Calculated properties

Y₆Cr₂InN₃ (space group C2/m) was studied in GGA-PBEsol (remark: not the ground state), where its mean distance from In to its 12 nearest neighbours equals 3.319 Å and its mean distance from Cr to its 12 nearest neighbours equals 3.317 Å.